First-principles data

In0.125Ga0.875N/In0.25Al0.75N heterostructure, strained to GaN (10−10) by HSE06 + SOC => calculated E_g(In0.125Ga0.875N) 2.769 eV, calculated E_g(In0.25Al0.75N) 3.597 eV
In0.25Ga0.75N/In0.375Al0.625N heterostructure, strained to ZnO (0001) by HSE06 + SOC => calculated E_g(In0.25Ga0.75N) 2.291 eV, calculated E_g(In0.375Al0.625N) 2.837 eV
Al0.625Ga0.375As/In0.5Al0.5P heterostructure, strained to GaAs (001) by HSE06 + SOC => calculated E_g(Al0.625Ga0.375As) 1.955 eV, calculated E_g(In0.5Al0.5P) 2.199 eV